Calculated properties

* Mo2O5Cl2 (space group Cmc21, orthorhombic): hybrid DFT (HSE06) theoretical E_g (direct) 3.15 eV, theoretical E_g^SOC 3.14 eV